Simulation summary

When NaCrSi2O6 (C2/c) is calculated with revTPSS, the unit cell volume is 425.2 Å³, the number of formula units Z is 4 and the volume per atom is 10.63 Å³. We ran DFT (r2SCAN) on Nb3Pt (Cm) and found that its cell volume V (Z = 8) is 554.2 Å³ and its volume per atom is 17.32 Å³. We ran DFT (r2SCAN) on InPb (Pm-3m) and found that its volume of the conventional unit cell is 57.57 Å³ and its number of atoms in the cell is 2. We ran DFT-LDA on HfTiC2 (P4/mmm) and found that its volume of the unit cell is 43.81 Å³, its number of formula units Z is 1 and its volume per atom is 10.95 Å³. When Ta2WPtSi2Ge2 (Pm) is calculated with DFT (PBE), the unit-cell volume is 127.1 Å³, the number of formula units Z is 1 and the volume per atom is 15.89 Å³. When Ti2Mo (Fmmm) is calculated with DFT (r2SCAN), the unit cell volume (Z = 4) is 197.3 Å³ and the volume per atom is 16.44 Å³. When SnSiO4 (I4_1md) is calculated with SCAN, the conventional cell volume is 238.6 Å³, the number of atoms in the cell is 24 and the volume per atom is 9.941 Å³. When Mn2Ru (P6_3/mmc) is calculated with DFT (r2SCAN), the cell volume V (12 atoms) is 153.8 Å³. When Y4HfZrO10 (Amm2) is calculated with DFT (PBE), the unit cell volume is 504.4 Å³, the number of formula units Z is 2 and the volume per atom is 15.76 Å³. We ran r2SCAN+rVV10 on BiSc2F3 (P-1) and found that its unit cell volume (48 atoms) is 811.7 Å³ and its volume per atom is 16.91 Å³. We ran r2SCAN+U on NaCaScWO6 (P2_1) and found that its unit cell volume (20 atoms) is 236.8 Å³. When LaTi2Ir2 (I4/mmm) is calculated with TM, the conventional cell volume (Z = 2) is 197.7 Å³. We ran vdW-DF3-opt1 on Nb6SnBi (Pm-3) and found that its conventional cell volume (Z = 1) is 148.9 Å³ and its volume per atom is 18.61 Å³. We ran DFT (r2SCAN) on AlIn5SbAs5 (P1) and found that its volume of the conventional unit cell (12 atoms) is 348.1 Å³. We ran PET-OMAD-S (machine-learned potential) on GeSnSSe (Pmm2) and found that its unit cell volume (4 atoms) is 94.17 Å³. When Cs6CaSn8 (Pa-3) is calculated with HSEsol, the conventional cell volume is 3108 Å³ and the number of atoms in the cell is 60. When In4BNP4 (R3m) is calculated with DFT (PBEsol), the cell volume V (hexagonal axes) is 612.7 Å³ and the number of formula units Z is 3. We ran DFT (PBE) on potassium iodide (I4_1/amd) and found that its cell volume V is 401.0 Å³ and its number of formula units Z is 4. We ran DFT (r2SCAN) on La5Sc4Ga4 (I4/m) and found that its cell volume V (Z = 2) is 723.1 Å³. When niobium disulfide (P4_2/mnm) is calculated with hybrid DFT (HSE06), the unit cell volume is 120.5 Å³ and the number of formula units Z is 2. We ran r2SCANh on RaCa7W8O32 (P-4) and found that its volume of the unit cell is 649.4 Å³ and its number of atoms in the cell is 48. We ran r2SCAN+rVV10 on Na2SnGeP2 (Pmc2_1) and found that its cell volume V is 278.2 Å³ and its number of formula units Z is 2. We ran DFT (r2SCAN) on LaMnSi (P4/nmm) and found that its unit cell volume is 133.1 Å³ and its number of atoms in the cell is 6. When Sr2MgZn3 (Fmmm) is calculated with DFT (r2SCAN), the cell volume V is 1302 Å³, the number of formula units Z is 8 and the volume per atom is 27.13 Å³.